Computed values

Sb2O2Se (I4/mmm) by DFT-PBEsol -> conventional cell volume (10 atoms) 165.2 Å³
CaCu4Au (F-43m, no. 216) by DFT-r2SCAN -> volume of the conventional unit cell 355.7 Å³, number of atoms in the cell 24
PbSn2Te2Se (C2) by DFT-r2SCAN (remark: doubtful: the cells may differ in a second way, such as a distortion that only some of them made, so their differences needn't come from the stated change) -> unit cell volume (24 atoms) 769.9 Å³
HfSnO4 (P-4m2, no. 115) by MACE-MPA-0 (machine-learned potential) -> unit-cell volume 69.04 Å³, number of atoms in the cell 6
Y2CI2 (P-3m1, no. 164) by r2SCAN+D3(BJ) -> cell volume V (Z = 1) 135.1 Å³
Ca3Zr2HfO9 (P-3m1, no. 164) by MACE-MPA-0 (machine-learned potential) -> cell volume V (15 atoms) 215.4 Å³
Ir2Ni5Pt7Ag2 (I-42m, no. 121) by DFT-r2SCAN (remark: doubtful) -> unit cell volume 451.0 Å³, number of formula units Z 2
Ca2CdNSb (P4/mmm, no. 123) by SCAN -> volume of the unit cell (5 atoms) 107.7 Å³, volume per atom 21.54 Å³
Li2ZnTaO4 (P-6m2) by DFT-PBE -> volume of the unit cell 90.85 Å³, number of atoms in the cell 8
CdZnTe2 (P-4m2, no. 115) by MACE-MPA-0 (machine-learned potential) -> unit cell volume 132.7 Å³, number of atoms in the cell 4, volume per atom 33.17 Å³
SrIn2O4 (C2/m, no. 12) by rev-vdW-DF2 (remark: doubtful: it relaxed to a cell whose proportions differ from the given one's by over 8%) -> volume of the conventional unit cell 196.1 Å³, number of atoms in the cell 14, volume per atom 14.01 Å³
zinc blende BeSe (F-43m, no. 216) by DFT-PBEsol -> unit cell volume 135.4 Å³, number of atoms in the cell 8
Li4Ag5CuCd4In10S24 (P1, no. 1) by r2SCAN+rVV10 -> volume of the unit cell 1129 Å³, number of atoms in the cell 48, volume per atom 23.52 Å³
CuInSb2Se5 (Cmc21, no. 36) by r2SCAN+rVV10 -> unit cell volume (Z = 4) 895.0 Å³, volume per atom 24.86 Å³
Mn2NbV3(PO4)6 (P1, no. 1) by r2SCAN+U -> cell volume 451.8 Å³, number of formula units Z 1, volume per atom 12.55 Å³
MoAs (Cmcm, no. 63) by SevenNet-0 (machine-learned potential) -> unit-cell volume 386.4 Å³, number of formula units Z 12
CuGa3As2Se2 (P-4m2, no. 115) by r2SCAN+D4 -> unit cell volume (Z = 1) 176.3 Å³, volume per atom 22.04 Å³
Sr3MgAg2 (P4/mmm, no. 123) by DFT-PBEsol -> volume of the conventional unit cell (Z = 1) 183.1 Å³
HgGa2S4 (Aem2, no. 39) by DFT-r2SCAN -> volume of the conventional unit cell (28 atoms) 638.7 Å³, volume per atom 22.81 Å³
MoRuCoSi3 (Pmm2, no. 25) by PET-OMat-S (machine-learned potential) -> conventional cell volume 88.56 Å³, number of formula units Z 1
Sr2SnO4 (Cmce, no. 64) by mBEEF -> unit cell volume (28 atoms) 423.2 Å³
Y10B2Br15 (P-1, no. 2) by r2SCAN+rVV10 -> unit cell volume 752.8 Å³, number of formula units Z 1, volume per atom 27.88 Å³
tulameenite (FePt2Cu) by DFT-r2SCAN -> conventional cell volume 54.76 Å³, number of formula units Z 1
AgF3 (P6122, no. 178) by DFT-r2SCAN -> unit cell volume (Z = 6) 338.4 Å³
Pd3In (R-3m) by DFT (LDA) -> cell volume V (hexagonal axes, Z = 3) 183.1 Å³
CoNiAl5 (Cm, no. 8) by EAM (force field) -> conventional cell volume 210.7 Å³, number of formula units Z 2
MnCuPtAu (Pmmm) by HSEsol -> cell volume (Z = 1) 58.21 Å³, volume per atom 14.55 Å³
YHf2Re6 (P63/mmc, no. 194) by DFT-r2SCAN -> cell volume V 632.9 Å³, number of formula units Z 4
Al2IrO6 (P42/mnm, no. 136) by DFT-r2SCAN -> unit-cell volume 170.5 Å³, number of atoms in the cell 18
SrN2 (I4/mmm, no. 139) by RPBE -> conventional cell volume (Z = 2) 97.74 Å³, volume per atom 16.29 Å³
Bi (P6/mmm, no. 191) by DFT-r2SCAN -> unit cell volume (1 atom) 33.14 Å³, volume per atom 33.14 Å³
Sr2Pt3Al4Ge (P-4m2, no. 115) by DFT-r2SCAN -> unit cell volume (Z = 1) 200.0 Å³